First-principles data

Q: What does r²SCAN+U with the gap of HSE06, with independent particles give for Ca$_{4}$Fe$_{9}$O$_{17}$ (calcium iron oxide) [P1, No. 1]?
A: The film's extinction coefficient k at 248 nm is 0.82 and the film's refractive index n at 248 nm is 2.32.

Task: estimate the r²SCAN, with independent particles result for LiNdSb$_{2}$ (lithium neodymium antimonide) [P4/nmm, No. 129].
Answer: film's extinction coefficient k at 248 nm 2.29 and film's refractive index n at 248 nm 1.92